Calculated properties

Calculations on Ga5CoHo in #123 with r2SCAN yield an interband ε2 (3 eV) of 23 and an interband ε2 (5 eV) of 8.0. With r2SCAN+rVV10, we obtain for ZnLa2S4 in #62 (T/K = 300) a median free path (heat carriers) of 51 nm, a median speed (heat carriers) of 1.9 km/s and a median lifetime (heat carriers) of 21 ps. With r2SCAN, we obtain for BiLa3K4O8 in #166 a nearest neighbours (La–O) of 2.44 Å, a nearest neighbours (Bi–O) of 2.45 Å and a nearest neighbours (K–O) of 2.84 Å. With HSE06 + spin-orbit coupling, we obtain for Ba4ZrN4 in P-1 a undoped carriers of each sign (900 K) of 1.9e+15 per cm³. Calculations on Cd substituting for Bi in GeBi2Te4 in R-3m (1 in 8) with optB86b-vdW (remark: doubtful: it includes the strain energy of another functional's geometry) yield a substitution energy of 0.34 eV. Calculations on Fe3Si in #71 with r2SCAN + spin-orbit coupling yield a spin magnetisation of 1.85 T. In the lab, Fe3Si (Fm-3m) shows a saturation magnetisation of 1.24 T. Calculations on NiMn2Fe3P6O24 in #1 with r2SCAN+U yield an energy of formation of -2.12 eV per atom. Calculations on CuSr2O2Cl2 in #139 (ε_[110] = +2%, uniaxial) with PET-OMat-S (machine-learned potential) yield an energy relative to the unstrained cell of 2.889 meV/atom and a uniaxial stress, positive in tension of 2.505 GPa. Calculations on Ag2Pd9Mn in #123 with r2SCAN (remark: metallic, and in good metals electrons carry most of the heat) yield a bulk over shear modulus of 3.23, a longitudinal sound speed of 4.51 km/s, a transverse sound speed of 2.11 km/s, a mean sound speed of 2.38 km/s, a Debye temperature of 286 K and a minimum lattice thermal conductivity of 0.79 W/(m K). Calculations on promethium at the samarium position (Pm_Sm) in PtSm2BaO5 in #127 (at the chemical potential limit most favorable to the defect) with r2SCAN with HSE06 band edges (remark: further charges may be stable) yield a formation energy with Fermi level at valence band top (charge 0) of -0.08 eV. Calculations on delta-GaSe (+2% strain along the [11-20] axis, no transverse cell relaxation) with rVV10 yield an energy relative to the unstrained cell of 2.648 meV/atom and a uniaxial stress, positive in tension of 1.614 GPa. Calculations on Al3CoCu2 in #123 with SCAN yield a density of states within about 0.2 eV of the Fermi level of 0.165 states/eV per atom, a spin polarisation near the Fermi level of 26.81 % and a largest spin moment on one atom of 0.879 μB.